Computed values

TiCoAl (Pnma)
functional: DFT (r2SCAN)
volume of the unit cell (Z = 4): 164.8 Å³
volume per atom: 13.73 Å³

Pb1 S8 Zr4 (R-3m)
functional: r2SCAN+rVV10
volume of the conventional unit cell (hexagonal axes, 39 atoms): 959.4 Å³

Cu1 Ir1 Ru1 Ta1 (Pmmm)
functional: DFT-LDA
unit cell volume (4 atoms): 54.67 Å³

Os1 P1 Zr1 (Pnma)
functional: DFT (PBE)
cell volume V (Z = 4): 186.4 Å³
volume per atom: 15.53 Å³

Cu2Ag3PdSn2 (Pm)
functional: SevenNet-0 (machine-learned potential)
volume of the unit cell (Z = 1): 137.5 Å³

Ga2NP (P3m1)
functional: optB88-vdW
cell volume V (4 atoms): 64.22 Å³

O8 V2 W1 (P2)
functional: LAK
unit-cell volume: 144.5 Å³
number of atoms in the cell: 11

K3 Lu1 O7 Si2 (P63/mmc)
functional: DFT (r2SCAN)
cell volume V: 396.5 Å³
number of atoms in the cell: 26

lonsdaleite (carbon) (P63/mmc)
functional: Tersoff (force field)
unit cell volume (4 atoms): 22.67 Å³

Ge1 Ir2 Nb2 Si1 (P-6m2)
functional: DFT-LDA
cell volume V: 89.07 Å³
number of formula units Z: 1
volume per atom: 14.85 Å³

Al1 Te2 Tl1 (I4/mcm)
functional: PET-OMAD-S (machine-learned potential)
conventional cell volume (16 atoms): 477.1 Å³

Cl6 Cs2 K1 La1 (R-3)
functional: r2SCAN0
volume of the unit cell (hexagonal axes): 1111 Å³
number of atoms in the cell: 30